DFT results

Within PBEsol, Rh6AgCu (C2/m) is found to have a cell volume of 218.0 Å³, a number of atoms in the cell of 16 and a volume per atom of 13.63 Å³.
Within PET-OMat-S (machine-learned potential), DyIr2Si2 (I4/mmm) is found to have a unit cell volume (Z = 2) of 165.9 Å³ and a volume per atom of 16.59 Å³.
Sr2Ag5Cd5 (P-6m2) was studied in PBE, where its unit cell volume (Z = 1) equals 288.0 Å³ and its volume per atom equals 24.00 Å³.
Within HSE06, LiBO2 (I-42d) is found to have a unit-cell volume (Z = 4) of 113.6 Å³.